First-principles data

compound & space group & functional & remark & result \\
\hline
Dy₂Fe₅B₄ & Fmmm & r2SCAN+DMFT at 600 K with a fixed double counting, paramagnetic, with an assumed rate for phonons & - & dc resistivity ρ at T = 600 K (DMFT) 120 uOhm cm; paramagnetic DMFT Seebeck coefficient at 600 K 0.0 μV K⁻¹ \\
MnPd₇ & Fm3̄m & r2SCAN+DMFT at 600 K with a fixed double counting, paramagnetic, with an assumed rate for phonons & with mostly assumed scattering & dc resistivity ρ at T = 600 K (DMFT) 23 uOhm cm; thermoelectric power calculated within DMFT at 600 K -29.3 μV K⁻¹ \\